First-principles data

crystal & symmetry & theory & result \\
\hline
CoSb & P6/mmm, #191 & r2SCAN & unit cell volume (Z = 3) 101.9 Å³ \\
As3GaIn4Sb2 & R3m, #160 & PBEsol & cell volume (hexagonal axes, 30 atoms) 886.1 Å³ \\
GeSn & R-3m, #166 & PET-OMAD-S (machine-learned potential) & conventional cell volume (hexagonal axes) 345.2 Å³; number of formula units Z 6 \\
Al4Ru6TiW & Pmmm, #47 & r2SCAN & cell volume (Z = 1) 165.5 Å³ \\
NiSeO4 & Cmcm & r2SCAN+U & unit cell volume 280.6 Å³; number of atoms in the cell 24; volume per atom 11.69 Å³ \\
mu-Co6Nb7 & - & PET-MAD-S 1.6 (machine-learned potential) & volume of the unit cell (hexagonal axes) 554.9 Å³; number of formula units Z 3 \\
MgO2Sr & P3121, #152 & MACE-MPA-0 (machine-learned potential) & unit cell volume 188.9 Å³; number of formula units Z 3 \\
NbP & P-6m2, #187 & r2SCAN & unit cell volume (2 atoms) 32.04 Å³; volume per atom 16.02 Å³ \\
FeNiSi2Ti & I-4m2, #119 & MACE-MPA-0 (machine-learned potential) & cell volume 131.8 Å³; number of atoms in the cell 10 \\
Al3PAs2 & P3m1 & r2SCAN & conventional cell volume (Z = 1) 132.5 Å³ \\
CdO8W2Zn & P2, #3 & PET-OMat-S (machine-learned potential) & volume of the unit cell 149.2 Å³; number of formula units Z 1; volume per atom 12.44 Å³ \\
AsPS3Y4 & P-6m2, #187 & r2SCAN & cell volume V (Z = 1) 226.2 Å³ \\
AlNb2Ta2V & C2/m, #12 & r2SCAN & unit cell volume 205.7 Å³; number of formula units Z 2 \\
HfO6Si2 & C2, #5 & PBE & cell volume (Z = 2) 291.6 Å³ \\
Al9LiMg2Sb8Te4 & I222, #23 & r2SCAN+rVV10 & volume of the unit cell (48 atoms) 1435 Å³ \\
RbK2AgO2 & I4/mmm & HSE06 & volume of the conventional unit cell 281.8 Å³; number of atoms in the cell 12 \\
Cl3In & C2/m, #12 & HSE06+D3 & conventional cell volume 415.7 Å³; number of atoms in the cell 16 \\
AlGa2In3N6 & P3m1, #156 & r2SCAN & unit cell volume (Z = 1) 159.4 Å³ \\
rhombohedral BaO3Ti & R3m, #160 & r2SCAN & unit cell volume (hexagonal axes) 195.4 Å³; number of formula units Z 3; volume per atom 13.03 Å³ \\
CrB3 & R-3m & r2SCAN & cell volume V (hexagonal axes) 189.1 Å³; number of formula units Z 6 \\
Rb2SnH6 & Fm-3m & r2SCAN & unit cell volume (Z = 4) 624.6 Å³ \\
MnIr2 & Pnma & PBE & volume of the conventional unit cell (Z = 4) 163.9 Å³ \\
Ga5Al3P6As2 & Cm & r2SCAN & cell volume 669.5 Å³; number of atoms in the cell 32 \\
AuSn6Sr2 & Amm2, #38 & r2SCAN & cell volume V (Z = 2) 527.9 Å³ \\